Computed values

When ZnCs2TeS (P2_1/m) is calculated with r2SCAN+rVV10, the energy separation between the two highest valence bands is 0.02 eV.
We ran r2SCAN+U on GeV3O9 (Cc) and found that its elastic constant C11 is 87.0 GPa, its elastic constant C12 is 42.3 GPa, its elastic constant C13 is 15.6 GPa, its elastic constant C22 is 114 GPa, its elastic constant C23 is 39.2 GPa and its elastic constant C33 is 82.1 GPa.
When La2Ge2Se (R-3m) is calculated with r2SCAN+rVV10, the volume per atom is 25.7 A^3/atom.
When BiAg2In (Pmmn) is calculated with SevenNet-0 (machine-learned potential) (remark: doubtful: it relaxed to a cell whose proportions differ from the given one's by over 8%; without LO-TO splitting), the maximum zone-center phonon frequency (no LO-TO splitting) is 168 cm-1.
When O vacancy in KMgP3O9 (P-6c2) (site 12l at 0.07 0.41 0.12) is calculated with r2SCAN with HSE06 band edges (remark: further charges may be stable), the (2+/+) thermodynamic transition level above the valence band edge is 1.34 eV, the (2+/+) thermodynamic transition level below the conduction band edge is 5.67 eV, the (+/0) thermodynamic transition level above the valence band edge is 1.72 eV and the (+/0) thermodynamic transition level below the conduction band edge is 5.30 eV.
We ran r2SCAN+U on PdCuY2O6 (P2_1/c) and found that its energy above the ground-state hull is 37 meV per atom and its volumetric mass density is 6.49 g cm⁻³.
We ran DFT (r2SCAN) on Sn2RhTi6 (P-62m) and found that its ⟨q_Bader⟩(Ti) is 1.00 e, its ⟨q_Bader⟩(Rh) is -2.53 e and its ⟨q_Bader⟩(Sn) is -1.74 e.
We ran r2SCAN+SOC on BiSe2 (C2/m) and found that its spin-splitting energy ΔE (VB) is 0.00 meV, its valence-band spin-splitting constant is 0.00 eV Å, its spin-splitting energy ΔE (CB) is 0.00 meV and its SOC-induced spin-splitting parameter α (conduction band) is 0.00 eV Å.